Computed values

[r²SCAN+D4] BiSb (space group Pnma): cell volume (8 atoms) = 271.9 Å³, volume per atom = 33.99 Å³
[MACE-MPA-0 (machine-learned potential)] Ga2In2As3Sb (space group Amm2): unit cell volume (16 atoms) = 452.3 Å³